Calculated properties

Crystal	Symmetry	Method	Remark	Result
Cu₂GeS₆Sb₂	P-42c	optB86b-vdW	-	total spin moment 0.00 μB per formula unit
B₂Li₂S₅	Fmm2	DFT-r2SCAN	-	total magnetic moment 0.00 μB/formula unit
BaNiBiO6	P312	DFT-PBEsol	another spin order may be lower	total magnetic moment 1.00 μB/formula unit
Ba4ZnS5	C2/m	DFT-r2SCAN	-	total magnetic moment 0.00 μB per formula unit
NaZnAs	P4/nmm	r2SCAN+rVV10	-	total magnetic moment per formula unit 0.00 μB
Ca-Ni-Al compound CaNi₄Al₂	P4₂/mnm	DFT-r2SCAN	-	total magnetization per formula unit 0.00 μB
NiCd3O4	Pmmm	DFT (LDA)	-	magnetic moment 0.00 μB per formula unit
NiAs-type FeSb	-	DFT-r2SCAN	-	magnetic moment 0.00 μB/formula unit